Computed values

crystal, space group, case, functional, remark, result
Ru2 V3, P4/mmm, (110) plane strained biaxially by +2%, DFT-r2SCAN, -, lattice strain perpendicular to the (110) planes -1.917 %
Hf1 Np1 O6 Sr1, P-31c, -, r2SCAN+U, -, energy above hull (E_hull) 85 meV atom⁻¹; crystal density 7.08 g/cm3
Ag1 Rb1 Te2 Zn1, Cmme, -, r2SCAN+rVV10, -, theoretical direct gap Eg^dir 2.07 eV; bandgap calculated with spin–orbit coupling (SOC) 1.78 eV
rock-salt HgSe, -, "(110) surface plane, terminated by HgSe over HgSe", DFT-r2SCAN, -, mean tensile surface stress (τ11 + τ22)/2 0.6 N/m
Ag8 Al8 Cd15 O32 Pd1, C2, -, DFT-r2SCAN, -, crystal density 6.17 g/cm3; energy above the convex hull of competing phases 121 meV atom⁻¹; crystal binding energy relative to isolated atoms 4.12 eV/atom
Ni1 Pt3, P4/mmm, -, DFT-PBEsol, -, resistivity ρa at T = 300 K 7.5 μΩ-cm; resistivity ρc at T = 300 K 8.3 μΩ-cm
Ag5 Au4 Zn1, P-1, -, DFT-r2SCAN, -, Ag 4d orbital occupancy per atom 9.9; Ag 4d-band center vs. EF (occupied states) -4.78 eV; Au 5d orbital occupancy per atom 9.8; Au 5d-band center vs. EF (occupied states) -4.48 eV; Zn 3d orbital occupancy per atom 10; Zn 3d-band center vs. EF (occupied states) -7.71 eV
As2 Ba1 In2, P2/m, hole transport, HSE06 + SOC, -, 600 K Seebeck coefficient when doped to 1e+18 carriers per cubic centimeter 495 uV/K; 600 K Seebeck coefficient when doped to 1e+19 carriers per cubic centimeter 301 uV/K; 600 K Seebeck coefficient when doped to 1e+20 carriers per cubic centimeter 127 uV/K; 600 K Seebeck coefficient when doped to 1e+21 carriers per cubic centimeter 46 uV/K
Al1 P1 Pt6 Sr2, R-3m, -, DFT-r2SCAN, -, Sr 4d projected DOS at the Fermi level (states/eV per Sr atom) 0.17; Pt 5d projected DOS at the Fermi level (states/eV per Pt atom) 0.36; Al 3p projected DOS at the Fermi level (states/eV per Al atom) 0.14; P 3p projected DOS at the Fermi level (states/eV per P atom) 0.19
Al2 O5 Ti1, Cmc21, -, DFT-r2SCAN, signs depend on the cell's orientation, piezoelectric strain coefficient d15 -0.1 pC/N; piezoelectric strain coefficient d24 3.1 pC/N; piezoelectric strain coefficient d31 2.3 pC/N; piezoelectric strain coefficient d32 -3.3 pC/N; piezoelectric strain coefficient d33 -0.4 pC/N
Co1 Ni1 Ru1, I4mm, -, DFT (LDA), doubtful: it includes the strain energy of another functional's geometry, formation energy per atom 0.18 eV/atom
titanium monosilicide/gallium phosphide (110) Schottky junction, -, -, r2SCAN with HSE06 band edges, this method failed a lab check: a barrier's change between two contacts on one III–V crystal; this method failed a lab check: a barrier's change between two nitrides or other such compounds on Si or Ge, n-type SBH 1.00 eV; p-type SBH 1.23 eV
chalcopyrite CdGeP2, I-42d, "+1% biaxial strain in the (001) plane, other dimensions held", PBE0, without LO-TO splitting, ω_max(Γ) 386 cm⁻¹
LaPt2Si2, P21/c, -, DFT-r2SCAN, -, DOS at the Fermi level 0.37 per eV per atom
Ruddlesden-Popper Ba2SnO4, I4/mmm, potassium dopant on a barium site (KBa), DD-RSH-CAM, further charges may be stable, acceptor ionization energy (-/0) 1.83 eV; acceptor level (-/0) below Ec 3.90 eV
As1 Cu3 S3 Se1, Cm, -, DFT-r2SCAN, -, DOS near EF (about ±0.4 eV) 0.218 states/eV per atom